[r2SCAN meta-GGA] TaFeNiGa in I-4m2 (remark: another spin order may be lower): total moment μ_tot = 1.98 μB per formula unit
[r2SCAN meta-GGA] Ti7TaN8 in Fm-3m: total moment μ_tot = 0.00 μB per formula unit
[r2SCAN meta-GGA] CsKNp2O7 in P4/mmm: total moment μ_tot = 0.00 μB per formula unit
[r2SCANh] mullite-type Bi2Fe4O9 (remark: in its own antiferromagnetic order): total moment μ_tot = 0.00 μB per formula unit